Simulation summary

Q: What does MACE-MPA-0 (machine-learned potential) give for CsYbO2 (R-3m) (remark: doubtful: it relaxed to a cell whose proportions differ from the given one's by over 8%)?
A: The conventional cell volume (hexagonal axes) is 231.7 Å³ and the number of atoms in the cell is 12.

Q: What does r²SCAN+D3(BJ) give for tetragonal SrCd4Ge3 (P4/mmm)?
A: The conventional cell volume (8 atoms) is 185.3 Å³ and the volume per atom is 23.17 Å³.